Simulation summary

Sn(OH)Br (space group P3, #143) by r²SCAN+rVV10 → magnetic moment 0.00 μB per atom
Sc₃O₄Br (space group P2₁/m, #11) by DFT-r2SCAN → magnetic moment 0.00 μB per atom